strontium yttrium silver sulfide (Sr2YAg5S6) in No. 12; r²SCAN; unit cell volume (Z = 2) 619.4 Å³
LiMgGa2 in P4/mmm; LDA; unit cell volume 63.84 Å³; number of atoms in the cell 4; volume per atom 15.96 Å³
aluminum tin oxide (Al2SnO5) in No. 10; r²SCAN; cell volume (8 atoms) 92.48 Å³; volume per atom 11.56 Å³
calcium silver nitride (Ca2AgN) in No. 63; PBEsol; cell volume (16 atoms) 313.8 Å³
BAsO3Se in P1; r2SCAN+rVV10; volume of the unit cell 1143 Å³; number of atoms in the cell 72
barium cadmium titanium selenide (BaCdTiSe4) in No. 11; MACE-MPA-0 (machine-learned potential) (remark: doubtful: it relaxed to a cell whose proportions differ from the given one's by over 8%); unit cell volume (14 atoms) 453.5 Å³; volume per atom 32.39 Å³
intermetallic Ni7Ag in No. 225; OFR2; cell volume 358.1 Å³; number of atoms in the cell 32; volume per atom 11.19 Å³
NaCl-type YAs; rSCAN; volume of the conventional unit cell 197.0 Å³; number of atoms in the cell 8
intermetallic PtAlCu2 in No. 119; PBEsol; volume of the unit cell 102.9 Å³; number of formula units Z 2; volume per atom 12.86 Å³
intermetallic Sr6IrIn2 in No. 14; r²SCAN; volume of the unit cell 736.4 Å³; number of formula units Z 2
intermetallic Lu2MgPd2 in No. 127; r²SCAN; unit-cell volume (Z = 2) 210.2 Å³; volume per atom 21.02 Å³
In2Sn5 in Immm; r²SCAN; cell volume V 386.7 Å³; number of formula units Z 2
intermetallic Ag2IrGa in No. 139; r²SCAN; unit cell volume 252.3 Å³; number of formula units Z 4; volume per atom 15.77 Å³
cesium molybdenum sodium fluoride (Cs2MoNaF6) in No. 225; MACE-MPA-0 (machine-learned potential); conventional cell volume 749.1 Å³; number of formula units Z 4
barium tin sulfide (BaSnS3) in No. 62; r²SCAN; cell volume 497.8 Å³; number of formula units Z 4
magnesium mercury cadmium sulfide (MgHg2Cd2S5) in No. 44; r²SCAN; unit cell volume 501.3 Å³; number of formula units Z 2